Calculated properties

Si5C3Ge2 (I-4m2) | PET-MAD-S 1.6 (machine-learned potential) | unit-cell volume (Z = 2) 275.9 Å³
La2Pd6B (R-3m) | DFT-PBEsol | cell volume V (hexagonal axes, Z = 3) 456.4 Å³